Calculated properties

With r2SCAN+U, we obtain for CaVF4 [C2/c] a mh* along b of 26 m₀ and an effective mass of holes at 2° to the c-axis of 28 m₀.
With DFT (PBEsol), we obtain for Al2Hf2O7 [C2/m] a V/N of 12.1 Å^3/atom.